crystal & space group & theory & remark & result \\
\hline
CaMg2Ga2N4 & Cm & r2SCAN & - & density 4.20 g/cm³; energy above competing phases 14 meV/atom; cohesive energy 4.20 eV/atom \\
Al0.4Si0.4Ca0.2OxNy glass (N/(N+O) = 0.28) & - & r2SCAN+rVV10 & a learned potential made the glass; this method failed its lab check; its conductivities tend to be low & Allen-Feldman thermal conductivity (100 K) 0.468 W/(m K); Allen-Feldman thermal conductivity (150 K) 0.686 W/(m K); Allen-Feldman thermal conductivity (200 K) 0.842 W/(m K); Allen-Feldman thermal conductivity (250 K) 0.953 W/(m K); Allen-Feldman thermal conductivity (400 K) 1.14 W/(m K); Allen-Feldman thermal conductivity (500 K) 1.21 W/(m K) \\
Co7Pt3 & C2/m & r2SCAN & - & bulk modulus 212 GPa \\
amorphous Sn58Ga35In7 oxide & - & r2SCAN+rVV10 & a learned potential made the glass; this method failed its lab check; its conductivities tend to be low & Allen-Feldman thermal conductivity (600 K) 0.958 W/(m K) \\
Sc4PdCu2Al & R-3m & r2SCAN & - & electrons per atom (filled shells, Sc 3d) 1.9; band centre from the Fermi level (filled shells, Sc 3d) -1.96 eV; electrons per atom (filled shells, Pd 4d) 9.3; band centre from the Fermi level (filled shells, Pd 4d) -3.84 eV; electrons per atom (filled shells, Cu 3d) 9.7; band centre from the Fermi level (filled shells, Cu 3d) -3.24 eV \\
As24Se76 glass & - & r2SCAN+rVV10 & a learned potential made the glass & mean Born charge (As) 1.74 e; mean Born charge (Se) -0.55 e \\
orthorhombic CuGeO3 & - & rev-vdW-DF2 & - & net moment 0.19 μB/atom \\
Ba2PtO4 & Pbam & PBEsol & - & lowest optical phonon at the zone centre (negative if imaginary) 50.02 cm⁻¹ \\